Crystal & Space group & Functional & Remark & Result \\
\hline
NiMo2O7 & C2/c & r2SCAN+U+rVV10 & the magnetic order is undecided & total magnetic moment 2.0 μB/formula unit \\
Ag$_{3}$Co$_{3}$Fe$_{2}$ & #99 & r2SCAN+rVV10 & another spin order may be lower & net magnetic moment 11.37 μB per formula unit \\
CuNiRh$_{4}$ & #156 & LDA & another spin order may be lower & magnetic moment 1.28 μB per formula unit \\
IrIn2 & Fm-3m & r²SCAN & - & magnetic moment 0.00 μB/formula unit \\
Al$_{5}$Co$_{4}$Mn & #123 & r²SCAN & doubtful; other calculations of this phase find no net moment & magnetic moment 1.74 μB per formula unit \\
Mo$_{2}$SrO$_{4}$ & #74 & PBEsol & - & M$_{tot}$ per f.u. 0.00 μB \\
Mo$_{2}$W$_{3}$Se$_{6}$Cl$_{6}$ & #157 & r2SCAN+rVV10 & - & magnetic moment per formula unit 0.00 μB \\
Sn$_{3}$Np & #221 & r²SCAN & - & magnetic moment 0.00 μB per formula unit \\
Co$_{2}$ZrCa & #123 & PBEsol & - & magnetic moment 0.36 μB per formula unit \\
TcAlI$_{3}$Cl$_{4}$ & #186 & r2SCAN+rVV10 & - & total magnetic moment 0.00 μB/formula unit \\
Zn$_{2}$BaS$_{3}$ & #63 & r²SCAN & - & magnetic moment per formula unit 0.00 μB \\
LaCu2 & P6/mmm & r²SCAN & - & magnetic moment 0.00 μB per formula unit \\
MoZr$_{2}$O$_{6}$ & #12 & r²SCAN & other calculations of this phase find no net moment & total spin moment per formula unit 2.00 μB \\
AlZn$_{2}$SiPSe$_{4}$ & #21 & r²SCAN & - & total spin moment 0.00 μB per formula unit \\
PdCo & #187 & revTPSS & - & magnetic moment 2.18 μB per formula unit \\
Ge$_{4}$Te$_{3}$Se$_{4}$ & #2 & r2SCAN+rVV10 & - & total magnetic moment 0.00 μB per formula unit \\